Within r2SCAN + spin-orbit coupling, holes in zircon-type ErVO4 is found to have a S at carrier concentration 1e+18 cm⁻³ and T = 600 K of 819 uV/K, a S at carrier concentration 1e+19 cm⁻³ and T = 600 K of 621 uV/K, a S at carrier concentration 1e+20 cm⁻³ and T = 600 K of 423 uV/K and a S at carrier concentration 1e+21 cm⁻³ and T = 600 K of 234 uV/K. Within r2SCAN, Ru2NbGe (space group I4/mmm) is found to have a mean Bader effective charge Q_B of Ru of -0.66 e, a mean Bader effective charge Q_B of Nb of 1.33 e and a mean Bader effective charge Q_B of Ge of -0.01 e. hexagonal YAuIn (space group P63/mmc) was studied in r2SCAN, where its N(E_F) equals 0.45 per eV per atom. BaNi(SO4)2 (space group C2/m) was studied in r2SCAN+U, where its volume equals 14 Å3/atom.